DFT results

[r²SCAN+U] Ba2NiTe4O10Cl2 in P-1: electron effective mass m* = 3.00 m_0
[r²SCAN+D3(BJ)-ATM] Cd2ThS4 in Cmmm: lowest optical phonon frequency at Γ (imaginary shown as negative) = 24.77 cm⁻¹
[r²SCAN+rVV10] BaMnBiF in P4/nmm, at 300 K: κL along a in a single 100 nm grain = 2.9 W/m-K, lattice thermal conductivity along the b axis within a single 100 nm grain = 2.9 W/m-K, lattice contribution to the thermal conductivity along c within one grain of size 100 nm = 2.1 W/m-K
[r²SCAN] monoclinic SrGe3S4 in #6: ν of the strongest IR band = 198 cm⁻¹, absolute infrared intensity of the most intense band = 1078 km/mol, ΣI_IR = 4019 km/mol, maximum polar-mode LO frequency ωLO = 361 cm⁻¹
[r²SCAN+rVV10] rhombohedral NaCaCl3 (10-14) in #148: surface energy per unit area = 0.33 J m⁻²
[r²SCAN] monoclinic Ta5Fe in #12: rigidity modulus = 63.9 GPa, modulus of elasticity = 173 GPa, Poisson ratio (ν) = 0.35, mass density = 15.8 g/cm^3, incompressibility K = 193 GPa, universal anisotropy index (5G_V/GR + KV/KR − 6) = 0.08
[r²SCAN] orthorhombic La3Co2Ga9 in #71: N_5d(EF) of La in states/(eV·La atom) = 0.30, N_4f(EF) of La in states/(eV·La atom) = 0.051, N_3d(EF) of Co in states/(eV·Co atom) = 0.54, N_4s(EF) of Ga in states/(eV·Ga atom) = 0.019, N_4p(EF) of Ga in states/(eV·Ga atom) = 0.13
[r²SCAN+rVV10] tetragonal MgZnTe2 in #122: number of electrons in occupied 3d states per Zn atom = 10, DOS-weighted average of E − E_VBM over occupied Zn 3d states = -6.50 eV, number of electrons in occupied 5s states per Te atom = 1.9, DOS-weighted average of E − E_VBM over occupied Te 5s states = -10.55 eV, number of electrons in occupied 5p states per Te atom = 5.2, DOS-weighted average of E − E_VBM over occupied Te 5p states = -1.89 eV
[r²SCAN] rhombohedral Y3ScZn4 in #166 (remark: metallic, and in good metals electrons carry most of the heat): Pugh's ratio B/G = 1.72, vl = 4.70 km s⁻¹, transverse elastic wave velocity vt = 2.69 km s⁻¹, mean sound velocity vm = 2.99 km s⁻¹, Debye characteristic temperature = 319 K, minimum lattice thermal conductivity κ_min = 0.72 W/m-K
[r²SCAN] orthorhombic La3MgAg in #63: electric field gradient Vzz at Mg = -0.28 ×10²¹ V/m², Mg-site field-gradient asymmetry parameter = 0.11, absolute value of the nuclear quadrupole coupling constant of magnesium = 1.34 MHz, max. NQR freq. (Mg) = 0.401 MHz
[r²SCAN] tetragonal CrMnAl4 in #123: electric field gradient Vzz at Cr = -0.04 ×10²¹ V/m², Cr-site field-gradient asymmetry parameter = 0.00, absolute value of the nuclear quadrupole coupling constant of chromium = 0.161 MHz, max. NQR freq. (Cr) = 0.081 MHz, electric field gradient Vzz at Mn = 0.03 ×10²¹ V/m²
[r²SCAN+rVV10] Ba2OBr2 in Ibam, at 300 K: median MFP of heat-carrying phonons = 8.4 nm, median heat-carrier speed = 1.5 km s⁻¹, median lifetime of heat-carrying phonons = 5.1 ps
[r²SCAN+rVV10] monoclinic Ba2GaBiP in #11: ⟨ε2^inter⟩ (800–2500 nm) = 6.0
[r²SCAN] BaAg8In4 in I4/mmm: absolute value of the nuclear quadrupole coupling constant of indium = 91.5 MHz, max. NQR freq. (In) = 15.2 MHz
[HSE06] Cd2ZnS3 in Imm2, Zn vacancy: (2+/0) charge transition level above the VBM = 0.79 eV, (2+/0) charge transition level below the CBM = 1.57 eV, (0/2−) charge transition level above the VBM = 1.03 eV, (0/2−) charge transition level below the CBM = 1.33 eV
[revTPSS] c-boron arsenide: formation energy from the elements = -0.03 eV/atom